DFT results

Task: estimate the r²SCAN+rVV10 result for triclinic Ag1 Au1 Br3 (P$\bar{1}$, #2).
Answer: hull distance 78 meV atom⁻¹, atomization energy per atom 2.50 eV per atom, total density of states (TDOS) at E$_F$ 0.24 per eV per atom, band-structure Sommerfeld coefficient γ$_{band}$ 2.80 mJ/(mol K²), crystal density 6.65 g/cm³ and E$_{form}$ (SOC) -0.204 eV per atom

Q: What does r2SCAN give for CaAu11In (C2/m)?
A: The hull distance is 35 meV atom⁻¹, the atomization energy per atom is 3.46 eV per atom, the total density of states (TDOS) at E$_F$ is 0.28 per eV per atom, the band-structure Sommerfeld coefficient γ$_{band}$ is 8.6 mJ/(mol K²), the crystal density is 15.25 g/cm³ and the E$_{form}$ (SOC) is -0.216 eV per atom.